Computed values

formula	space group	theory	computed smallest vertical QP gap minus fundamental QP gap (G₀W₀ without e–h interaction) [eV]
lithium beryllium oxide Li₂BeO₂	Ibam	G₀W₀@r2SCAN	0.00
InGaTeO₆	P4₂nm	G₀W₀@r2SCAN	0.00